DFT results

## La3RhTe2 in I4/mmm
HSE results
calculated band gap: 0.00 eV

## Co₆MnTi₅ in Cmmm, #65
r²SCAN results
nearest neighbours (Ti–Co): 2.54 Å
nearest neighbours (Mn–Co): 2.59 Å

## Na₂CsSbSe₄ in I-42m, #121
MACE-MPA-0 (machine-learned potential) results
bulk modulus: 16 GPa

## C₈H₁₂N₄ in P-1, #2
HSE06+D3 results
calculated smallest direct gap: 4.921 eV

## ordered Mg₀.₂₅Zn₀.₇₅Te in I-42m, #121
r2SCAN+rVV10 results
bulk over shear modulus: 2.32
longitudinal sound speed: 3.84 km/s
transverse sound speed: 2.01 km/s
mean sound speed: 2.25 km/s
Debye temperature: 217 K
minimum lattice thermal conductivity: 0.46 W/(m K)

## Sc₆HO in P-31c, #163
r²SCAN results
volume: 18.2 Å³/atom

## PaKOS₂ in P4/mmm, #123
r²SCAN results
mean Bader charge (K): 0.84 e
mean Bader charge (Pa): 2.64 e
mean Bader charge (O): -1.17 e
mean Bader charge (S): -1.15 e

## herbertsmithite (Cu₃ZnO₆H₆Cl₂)
r²SCAN results
electron mass (in the ab plane): 19 m_e
electron mass (along c): 14 m_e

## W₂NbGe₂Si₄ in I4mm, #107
optB86b-vdW results
density of states within about 0.2 eV of the Fermi level: 0.234 states/eV per atom

## SnCuAu₂ in Fm-3m, #225
r²SCAN results
volume: 17.7 Å³/atom

## Hf6Cu7Zn16 in Fm-3m
r²SCAN results
field gradient Vzz (Hf): 20.6 ×10²¹ V/m²
field gradient's asymmetry (Hf): 0.00
quadrupole coupling size (Hf): 1677 MHz
highest NQR line (Hf): 359 MHz

## HoO₄N in Pcca, #54
r2SCAN+rVV10 results
remark: 4f levels left out
energy above hull: 0.0 meV/atom
density: 6.03 g/cm³